Calculated properties

BaMg5As4 (P-3m1), Al on Mg's site, site 2d at 1/3 2/3 0.21 by r2SCAN with HSE06 band edges -> donor level (+/0) above Ev 1.37 eV, donor ionization energy (+/0) 0.02 eV
F₈Sc₂Sr (C2/m), H in an interstitial position by DD-RSH-CAM -> transition level (+/-) above Ev 8.98 eV, transition level (+/-) below Ec 2.97 eV
AlCuHg₂Se₄ (I-4), N substituting for Se by r2SCAN+rVV10 with HSE06 band edges -> acceptor ionization energy (0/-) 0.02 eV, acceptor level (0/-) below Ec 0.85 eV
Hf₂N₂O (I4/mmm), Hf monovacancy by HSE06 hybrid DFT -> transition level (3-/4-) above Ev 1.55 eV, transition level (3-/4-) below Ec 1.47 eV
Bi2MgO4 (C2/m), Bi on Mg's site by HSE06 hybrid DFT -> transition level (3+/+) above Ev 1.27 eV, transition level (3+/+) below Ec 1.95 eV
zinc oxysulfate (P2₁/m), In substituting for Zn, site at 0 0 0, multiplicity 2, Wyckoff letter a by r2SCAN with HSE06 band edges -> transition level (+/-) above Ev 4.33 eV, transition level (+/-) below Ec 1.29 eV
As₂GeK₂ (Ibam), Ba substituting for K by HSE06 hybrid DFT -> donor level (+/0) above Ev 1.41 eV, donor ionization energy (+/0) 0.16 eV
Ba2TiS4 (P21/m), Cr on Ti's site by r2SCAN+rVV10 with HSE06 band edges -> double donor level (2+/+) above Ev 0.30 eV, double donor level (2+/+) below Ec 3.00 eV, donor level (+/0) above Ev 0.85 eV, donor ionization energy (+/0) 2.45 eV, acceptor ionization energy (0/-) 2.32 eV, acceptor level (0/-) below Ec 0.98 eV
tungstenite (tungsten disulfide) (P6₃/mmc), Sb substituting for S by r2SCAN+rVV10 with HSE06 band edges -> acceptor ionization energy (0/-) 0.09 eV, acceptor level (0/-) below Ec 1.48 eV
O₉Ta₂Te₂ (P2₁/c), F substituting for O, on the 4e position, fractional coordinates 0.28, 0.07, 0.91 by HSE06 hybrid DFT (remark: further charges may be stable) -> transition level (+/-) above Ev 3.75 eV, transition level (+/-) below Ec 0.93 eV
As₆Ca₅Sn₂ (Pbam), Sn monovacancy by HSE06 hybrid DFT -> transition level (2+/0) above Ev 0.42 eV, transition level (2+/0) below Ec 0.38 eV, transition level (0/2-) above Ev 0.71 eV, transition level (0/2-) below Ec 0.09 eV
Mg2Pt3O8 (C2/m), Cl on O's site, site 4i at 0.4 0 0.63 by r2SCAN with HSE06 band edges (remark: further charges may be stable) -> donor level (+/0) above Ev 1.99 eV, donor ionization energy (+/0) 1.06 eV
O₂RbTm (R-3m), Mg substituting for Tm by r2SCAN with HSE06 band edges (remark: 4f levels left out) -> acceptor ionization energy (0/-) 1.16 eV, acceptor level (0/-) below Ec 4.00 eV
zirconium trisulfide (P2₁/m), As substituting for S, on the 2e position, fractional coordinates 0.03, 0.25, 0.83 by r2SCAN+rVV10 with HSE06 band edges -> acceptor ionization energy (0/-) 1.32 eV, acceptor level (0/-) below Ec 0.66 eV
AgInMg₂Te₄ (I-42m), antisite Mg on the In sublattice by HSE06 hybrid DFT -> acceptor ionization energy (0/-) 0.15 eV, acceptor level (0/-) below Ec 1.91 eV
monoclinic HfO2 (P21/c), Lu on Hf's site next to interstitial F by r2SCAN meta-GGA (remark: the host may rearrange around Lu_Hf–F_i(-1); Lu_Hf–F_i can rearrange into a lower defect) -> double acceptor level (-/2-) above Ev 0.94 eV
amorphous TaO (atomic ratio Ta:O = 28.6:71.4), Se substituting for O, site-averaged by r2SCAN meta-GGA (remark: the same calculation in HSE06 failed its lab check; a learned potential made the glass) -> double donor level (2+/+) above Ev 2.30 eV, donor level (+/0) above Ev 1.56 eV, acceptor ionization energy (0/-) 3.70 eV, transition level (2+/0) above Ev 1.93 eV
B1 aluminum nitride, Mg substituting for Al by r2SCAN with HSE06 band edges -> acceptor ionization energy (0/-) 0.05 eV, acceptor level (0/-) below Ec 6.00 eV [expt.: AlN (wurtzite, P63mc): defect level above the valence band = 0.51 eV (for Mg, acceptor), defect level above the valence band = 510 meV (for Mg, acceptor activation energy)]
Ag₂Se₄SiZn (I-4), Ag monovacancy, on the 2c site with fractional coordinates (0, 0.5, 0.25) by DD-RSH-CAM -> acceptor ionization energy (0/-) 0.09 eV, acceptor level (0/-) below Ec 2.37 eV
AgAl₂CuSe₄ (I-42m), H in an interstitial position by r2SCAN with HSE06 band edges -> transition level (+/-) above Ev 0.83 eV, transition level (+/-) below Ec 0.91 eV
As₄Ba₃Si₂ (C2/c), As monovacancy, on the 8f position with (x, y, z) = (0.24, 0.43, 0.25) by HSE06 hybrid DFT (remark: further charges may be stable) -> transition level (3+/+) above Ev 0.27 eV, transition level (3+/+) below Ec 1.05 eV, donor level (+/0) above Ev 1.31 eV, donor ionization energy (+/0) 0.02 eV
Cu₂Te₃Ti (C2/m), I substituting for Te, Wyckoff position 4i (0.09, 0, 0.83) by r2SCAN with HSE06 band edges -> donor level (+/0) above Ev 0.28 eV, donor ionization energy (+/0) 0.11 eV
yttrium oxytelluride (I4/mmm), F substituting for O by r2SCAN with HSE06 band edges (remark: further charges may be stable) -> donor level (+/0) above Ev 1.60 eV, donor ionization energy (+/0) 0.05 eV
Sc2GeTe4 (C2/m), As on Ge's site by HSE06 hybrid DFT -> transition level (+/-) above Ev 0.62 eV, transition level (+/-) below Ec 0.18 eV
AgZnPS4 (Pna21), S vacancy, site 4a at 0.17 0.95 0.85 by DD-RSH-CAM (remark: further charges may be stable) -> double donor level (2+/+) above Ev 0.96 eV, double donor level (2+/+) below Ec 2.96 eV, donor level (+/0) above Ev 1.17 eV, donor ionization energy (+/0) 2.75 eV
BaO₅PtSm₂ (P4/mbm), Sm monovacancy by r2SCAN with HSE06 band edges (remark: further charges may be stable; 4f levels left out) -> triple acceptor level (2-/3-) above Ev 1.02 eV, triple acceptor level (2-/3-) below Ec 2.88 eV
YVO4 (I41/amd), Y on V's site by DD-RSH-CAM -> transition level (4+/2+) above Ev 1.74 eV, transition level (4+/2+) below Ec 4.57 eV, double donor level (2+/+) above Ev 2.55 eV, double donor level (2+/+) below Ec 3.76 eV
beta-Ga2O3 (C2/m), C on O's site next to interstitial Li by PBE0 (remark: the host may rearrange around C_O–Li_i(+3); the host may rearrange around C_O–Li_i(+4)) -> transition level (4+/3+) above Ev 2.17 eV
amorphous HfSiNO (atomic ratio Hf:Si:N:O = 18.2:18.2:18.2:45.5), Cl in an interstitial position, site-averaged by r2SCAN meta-GGA (remark: the same calculation in HSE06 failed its lab check in oxides; a learned potential made the glass) -> donor level (+/0) above Ev 0.62 eV, acceptor ionization energy (0/-) 0.62 eV, transition level (+/-) above Ev 0.62 eV
Nb2NiRuSn2 (I-42d), As on Sn's site by r2SCAN with HSE06 band edges (remark: further charges may be stable) -> donor level (+/0) above Ev 0.56 eV, donor ionization energy (+/0) 0.01 eV
ClHg₂P₃ (C2/c), O substituting for Cl by r2SCAN with HSE06 band edges -> transition level (+/-) above Ev 1.19 eV, transition level (+/-) below Ec 0.55 eV
amorphous WO (atomic ratio W:O = 25:75), Co substituting for W, site-averaged by r2SCAN meta-GGA (remark: the same calculation in HSE06 failed its lab check; a learned potential made the glass) -> transition level (0/3-) above Ev 1.28 eV, transition level (0/4-) above Ev 1.54 eV